Computed values

With r2SCAN+U+rVV10, we obtain for VYKBr6 [P-31c] an effective density of valence states at 300 K of 1.5e+21 per cm³, a distance to the next valence band of its spin of 0.00 eV and a distance to the valence top of the other spin of 1.61 eV.

Calculations on Mg2Cr3O8 [P-1] with r2SCAN+U yield an effective density of valence states at 300 K of 1.1e+20 per cm³, a distance to the next valence band of its spin of 0.08 eV and a distance to the valence top of the other spin of 1.20 eV.

With DFT-r2SCAN, we obtain for Cs4Pu3Si4O17 [C2/m] an effective density of valence states at 300 K of 4.5e+20 per cm³, a distance to the next valence band of its spin of 0.13 eV and a distance to the valence top of the other spin of 1.22 eV.

With r2SCAN+U+rVV10, we obtain for KSrMnCl6 [C2/c] an effective density of valence states at 300 K of 9.6e+20 per cm³, a distance to the next valence band of its spin of 0.00 eV and a distance to the valence top of the other spin of 0.43 eV.

With r2SCAN+U, we obtain for Cs3VCl6·4H2O [Immm] an effective density of valence states at 300 K of 1e+21 per cm³, a distance to the next valence band of its spin of 0.00 eV and a distance to the valence top of the other spin of 0.82 eV.

With r2SCAN+U, we obtain for TiVO4 [P1] an effective density of valence states at 300 K of 3.3e+20 per cm³, a distance to the next valence band of its spin of 0.04 eV and a distance to the valence top of the other spin of 1.46 eV.

With r2SCAN+rVV10, we obtain for NbInKCl6 [P-31c] an effective density of valence states at 300 K of 2.3e+20 per cm³, a distance to the next valence band of its spin of 0.00 eV and a distance to the valence top of the other spin of 1.29 eV.

With r2SCAN+U, we obtain for MgFe11O18 [P1] an effective density of valence states at 300 K of 2.1e+20 per cm³, a distance to the next valence band of its spin of 0.00 eV and a distance to the valence top of the other spin of 0.13 eV.

Calculations on Pu3HgCs2O12 [C2/m] with DFT-r2SCAN yield an effective density of valence states at 300 K of 1.1e+20 per cm³, a distance to the next valence band of its spin of 0.36 eV and a distance to the valence top of the other spin of 0.52 eV.

Calculations on VNaK2F6 [R-3m] with r2SCAN+U yield an effective density of valence states at 300 K of 1.5e+21 per cm³ and a distance to the next valence band of its spin of 0.00 eV.

With DFT-r2SCAN, we obtain for CoCa2LiN2 [P42/mnm] an effective density of valence states at 300 K of 4.4e+20 per cm³, a distance to the next valence band of its spin of 0.00 eV and a distance to the valence top of the other spin of 0.44 eV.

Calculations on Sn3MnBa4O12 [Im-3m] with r2SCAN+U yield an effective density of valence states at 300 K of 1.6e+20 per cm³, a distance to the next valence band of its spin of 0.00 eV and a distance to the valence top of the other spin of 0.08 eV.

Calculations on Cr3Cd2O8 [P-1] with r2SCAN+U yield an effective density of valence states at 300 K of 1.9e+20 per cm³, a distance to the next valence band of its spin of 0.21 eV and a distance to the valence top of the other spin of 1.00 eV.

With DFT-r2SCAN, we obtain for V2Mg2CuO8 [P21/c] an effective density of valence states at 300 K of 3.2e+20 per cm³, a distance to the next valence band of its spin of 0.00 eV and a distance to the valence top of the other spin of 0.07 eV.

With r2SCAN+U, we obtain for VTiF6 [R-3] an effective density of valence states at 300 K of 3e+21 per cm³ and a distance to the next valence band of its spin of 0.00 eV.

Calculations on TiFe2O4 [C2/c] with r2SCAN+U yield an effective density of valence states at 300 K of 1.9e+20 per cm³, a distance to the next valence band of its spin of 0.23 eV and a distance to the valence top of the other spin of 0.06 eV.

Calculations on Pu2CaK3O9 [P-3m1] with DFT-r2SCAN yield an effective density of valence states at 300 K of 1.9e+20 per cm³, a distance to the next valence band of its spin of 0.88 eV and a distance to the valence top of the other spin of 1.14 eV.

Calculations on NpScNa2S4 [P2/m] with DFT-r2SCAN yield an effective density of valence states at 300 K of 8.6e+19 per cm³, a distance to the next valence band of its spin of 0.27 eV and a distance to the valence top of the other spin of 2.16 eV.

With r2SCAN+rVV10, we obtain for TlUTe2Br [P21/m] an effective density of valence states at 300 K of 4.8e+19 per cm³, a distance to the next valence band of its spin of 0.12 eV and a distance to the valence top of the other spin of 0.54 eV.

Calculations on TaYbRa2O6 [Fm-3m] with DFT-r2SCAN yield an effective density of valence states at 300 K of 1.2e+20 per cm³, a distance to the next valence band of its spin of 0.00 eV and a distance to the valence top of the other spin of 0.32 eV.

With r2SCAN+U, we obtain for MnCdTeO6 [P-31c] an effective density of valence states at 300 K of 2.4e+20 per cm³, a distance to the next valence band of its spin of 0.00 eV and a distance to the valence top of the other spin of 0.24 eV.

With r2SCAN+U, we obtain for GaMn2ZnO6 [P1] an effective density of valence states at 300 K of 2.2e+19 per cm³, a distance to the next valence band of its spin of 1.19 eV and a distance to the valence top of the other spin of 1.19 eV.

Calculations on CrTl3Rb3Cl8 [C2/m] with r2SCAN+U+rVV10 yield an effective density of valence states at 300 K of 4.7e+20 per cm³, a distance to the next valence band of its spin of 0.79 eV and a distance to the valence top of the other spin of 1.46 eV.

With DFT-r2SCAN, we obtain for CuSb3(PO4)6 [R3] an effective density of valence states at 300 K of 9.9e+20 per cm³, a distance to the next valence band of its spin of 0.00 eV and a distance to the valence top of the other spin of 0.09 eV.

Calculations on Co3Ag2F8 [C2/m] with r2SCAN+U yield an effective density of valence states at 300 K of 3.9e+20 per cm³, a distance to the next valence band of its spin of 0.09 eV and a distance to the valence top of the other spin of 0.16 eV.

With DFT-r2SCAN, we obtain for SrPu(PO4)2 [C2/m] an effective density of valence states at 300 K of 8.9e+20 per cm³, a distance to the next valence band of its spin of 0.09 eV and a distance to the valence top of the other spin of 0.44 eV.

Calculations on CrZnTlF6 [P312] with r2SCAN+U yield an effective density of valence states at 300 K of 1.7e+20 per cm³, a distance to the next valence band of its spin of 0.19 eV and a distance to the valence top of the other spin of 0.68 eV.

Calculations on PuTl4Se4 [C2/m] with r2SCAN+rVV10 yield an effective density of valence states at 300 K of 1.4e+19 per cm³, a distance to the next valence band of its spin of 0.16 eV and a distance to the valence top of the other spin of 0.15 eV.

With DFT-r2SCAN, we obtain for MgCuSrF6 [P-31c] an effective density of valence states at 300 K of 1e+21 per cm³, a distance to the next valence band of its spin of 0.00 eV and a distance to the valence top of the other spin of 0.71 eV.

With r2SCAN+U+rVV10, we obtain for NiRe2O8·4H2O [P-1] an effective density of valence states at 300 K of 8.4e+20 per cm³, a distance to the next valence band of its spin of 0.24 eV and a distance to the valence top of the other spin of 0.36 eV.

With r2SCAN+U, we obtain for Mn3Zn2O8 [Pmn21] an effective density of valence states at 300 K of 2.5e+20 per cm³, a distance to the next valence band of its spin of 0.00 eV and a distance to the valence top of the other spin of 0.28 eV.

With r2SCAN+U, we obtain for Hg3VTe2F6 [C2/m] an effective density of valence states at 300 K of 3.5e+20 per cm³, a distance to the next valence band of its spin of 1.09 eV and a distance to the valence top of the other spin of 1.14 eV.